trigonal K$_3$NpPu$_2$O$_9$ in P$\bar{3}$m1 by HSE06 hybrid DFT => calculated band gap 2.23 eV
rhombohedral ordered GeTe$_{0.75}$Se$_{0.25}$ in R3m, holes in the valence band by r2SCAN+SOC (remark: The undoped crystal's own electrons and holes change the coefficient by 10 μV/K or more up to 10¹⁹ per cm³ at 600 K and up to 10²⁰ at 900 K, and the second set's often at heavier doping and lower temperature too. Those values hang on the gap, and on giving electrons and holes the same relaxation time. r2SCAN usually makes a gap too narrow. HSE06 gives these bands a gap of 0.42 eV) => highest power factor normalised by the relaxation time at 300 K 22 ×10¹⁰ W/(m K² s), highest power factor normalised by the relaxation time at 600 K 60 ×10¹⁰ W/(m K² s), highest power factor normalised by the relaxation time at 900 K 89 ×10¹⁰ W/(m K² s)
hexagonal MoRu$_3$ in P$\bar{6}$m2, (10$\bar{1}$1) surface, Ru termination above Ru and Mo and, on the other side, Ru termination above Mo by r2SCAN meta-GGA => γ$_{avg}$ 2.99 J m-2, isotropic part of the mean tensile surface stress 4.1 N/m
InSnBr3 in R-3 by r2SCAN+rVV10 => m$_e$* (∥ ab) 1.1 mₑ, electron effective mass along the c axis 0.66 mₑ
Ta2Cr in I4/mmm, (001) surface, 4.8 Å film by r2SCAN+rVV10 => surface formation energy 3.07 J m-2
KUO3 in Pm-3m, neutral O vacancy, O-rich by r2SCAN+U => formation energy E$_f$ 5.29 eV
KBr(100) [Fm$\bar{3}$m] on a WSe$_2$(0001) [P6$_3$/mmc] substrate by r2SCAN+rVV10 => work of separation 0.219 J m-2, closest atomic contact across the interface 3.55 Å, interface dipole potential step ΔV -0.226 eV
AlInP$_2$(100) [P$\bar{4}$m2] [zincblende (110)] on a Bi$_2$MgO$_6$(110) [P4$_2$/mnm] substrate by r2SCAN+rVV10 => work of separation 4.50 J m-2, closest atomic contact across the interface 1.61 Å
CaGeO3 perovskite in Pnma by r2SCAN meta-GGA => total magnetic moment per atom 0.00 Bohr magnetons per atom
C2/m CoGe(001) on P63mc CdS(10-10) by r2SCAN+rVV10 (remark: this method failed a lab check: work of separation) => work of separation 1.65 J m-2
RhAuAl2 in P4/mmm by r2SCAN meta-GGA => n(Rh 4d) per atom summed over filled states 8.6, occupied Rh 4d band centre relative to E$_F$ -3.38 eV, n(Au 5d) per atom summed over filled states 9.6, occupied Au 5d band centre relative to E$_F$ -5.94 eV, n(Al 3p) per atom summed over filled states 2.2, occupied Al 3p band centre relative to E$_F$ -4.90 eV
orthorhombic CuC$_5$O$_2$N$_2$H$_3$Br in Pmc2$_1$ by r2SCAN+rVV10 => O NQCC (absolute value) 6.54 MHz, highest nuclear quadrupole resonance frequency of oxygen 1.79 MHz, principal EFG component V$_{zz}$ at the N site -6.27 ×10²¹ V/m², electric field gradient asymmetry η at the nitrogen nucleus 0.18, N NQCC (absolute value) 3.10 MHz, highest nuclear quadrupole resonance frequency of nitrogen 2.47 MHz
Au3In2Sn in P21/m by r2SCAN meta-GGA => Fermi-level density of states g(E$_F$) in the presence of SOC 0.37 per eV per atom
triclinic Ca$_{10}$AlTi$_8$NbSi$_{10}$O$_{50}$ in P$\bar{1}$ by r2SCAN meta-GGA => E$_{hull}$ 2 meV/atom, cohesive energy of the solid 6.52 eV atom⁻¹, ρ 3.58 g cm⁻³
Ge5Si11 in P1, interstitial H by HSE06 hybrid DFT => (+/-) defect level above the top of the valence band 0.54 eV, (+/-) defect level below the bottom of the conduction band 0.54 eV
LiCu15Zn8Ge8S32 in P-4, (112) surface by r2SCAN meta-GGA (remark: may be polar) => surface formation energy 0.65 J m-2
CsI2Cl in R-3m by DFT (PBEsol) => low-frequency dielectric constant 11.1
hexagonal ScMg$_2$Zn$_6$ in P6/mmm by r2SCAN meta-GGA => absorptive part of the interband relative permittivity at 0.5 eV 87, absorptive part of the interband relative permittivity at 0.75 eV 55, absorptive part of the interband relative permittivity at 1 eV 47, absorptive part of the interband relative permittivity at 1.25 eV 46, absorptive part of the interband relative permittivity at 1.5 eV 36, absorptive part of the interband relative permittivity at 2 eV 19
monoclinic Y$_4$AsP$_2$ in P2$_1$/m, neutral P monovacancy, relative to the pure elements, supercell of 28 atoms by DFT (PBEsol) => formation energy E$_f$ 3.91 eV
rhombohedral K$_2$Sn(BO$_3$)$_2$ in R$\bar{3}$m by r2SCAN meta-GGA => V/N 12.5 Å³/atom
monoclinic Ba$_2$Ni(BO$_3$)$_2$ in C2/m by r2SCAN+U => G 29.0 GPa, modulus of elasticity in tension 79.3 GPa, Poisson ratio 0.37, ρ 5.50 g cm⁻³, bulk modulus (K) 84.2 GPa, universal anisotropy 9.6
monoclinic CsAgTc$_2$O$_8$ in C2/m by r2SCAN shifted to the HSE06 gap => photon energy at which the direct absorption coefficient reaches 1 μm⁻¹ 3.44 eV, calculated onset energy in excess of the band gap E$_g$ 0.09 eV, photon energy at which the direct absorption coefficient reaches 10 μm⁻¹ 3.71 eV, linear absorption coefficient (direct transitions, 589 nm) 0.00 per μm, maximum theoretical PV efficiency for a 0.5-micrometer-thick absorber (direct absorption only) 1.5 %
rhombohedral ordered Mg$_{0.2}$Cd$_{0.8}$S in R3m, In incorporated on the Cd sublattice, Wyck. 3a, frac. coords. 0 0 0.8, most defect-favoring growth limit by r2SCAN+rVV10 with HSE06 band edges => formation energy ΔE$_f$ with the Fermi level at the center of the bandgap -0.48 eV
monoclinic La$_3$IrBiO in P2$_1$/m by r2SCAN+rVV10 => absorptive part of the interband relative permittivity at 3 eV 11, absorptive part of the interband relative permittivity at 5 eV 7.6
tetragonal HfO$_2$ in P4$_2$/nmc by r2SCAN with HSE06 band edges => p-type doping limit above the VBM 1.93 eV
monoclinic ordered Bi$_2$Te$_{2.5}$Se$_{0.5}$ in C2/m by r2SCAN+rVV10 => G 18.1 GPa, modulus of elasticity in tension 45.5 GPa, Poisson ratio 0.25, ρ 7.37 g cm⁻³, bulk modulus (K) 29.4 GPa, universal anisotropy 0.97
rhombohedral La$_2$O$_3$ in R$\bar{3}$ by r2SCAN meta-GGA => lowest optical phonon frequency at Γ (imaginary shown as negative) 96.90 1/cm, average lattice thermal conductivity at 300 K 4.825 W m⁻¹ K⁻¹, lattice thermal conductivity κ$_⊥$ (normal to c) at 300 K 5.532 W m⁻¹ K⁻¹, lattice thermal conductivity parallel to c (300 K) 3.413 W m⁻¹ K⁻¹, average κ$_L$ at 300 K (isotopically pure) 4.826 W m⁻¹ K⁻¹
trigonal Sc$_3$C$_2$ in P$\bar{3}$m1, at 10 GPa by HSE06 hybrid DFT => average DOS within approximately ±0.2 eV of the Fermi level 0.184 states/eV per atom
orthorhombic Al$_4$SnO$_7$ in Pmn2$_1$, self-trapped electron polaron by r2SCAN meta-GGA => energy gain of the trapped state over the delocalized state 0.46 eV, energy level below the conduction band minimum 1.97 eV, distortion energy E$_{dist}$ 1.51 eV, hopping energy barrier E$_{hop}$ 0.46 eV
tetragonal HfVO$_4$ in I4$_1$md by r2SCAN+U => B/G ratio 1.74, longitudinal wave speed c$_L$ 6.57 km s⁻¹, transverse acoustic velocity 3.75 km s⁻¹, average elastic wave velocity v$_m$ 4.17 km s⁻¹, θ$_{Debye}$ 554 K, minimum lattice thermal conductivity 1.6 W m⁻¹ K⁻¹
monoclinic SnIrSe in P2$_1$/c by r2SCAN meta-GGA => E$_{hull}$ 11 meV/atom, cohesive energy of the solid 4.76 eV atom⁻¹, ρ 10.59 g cm⁻³, ΔE$_f$ with SOC -0.445 eV atom⁻¹
monoclinic CoNi$_2$ in C2/c by r2SCAN meta-GGA => plasma energy 6.51 eV, r.m.s. Fermi speed 4.42 ×10⁵ m/s, figure of merit ρ$_{0λ}$ 7.28 ×10⁻¹⁶ Ω m², ħω_p,min 6.41 eV, ω$_p$,max 6.71 eV, best-axis ρλ 6.33 ×10⁻¹⁶ Ω m²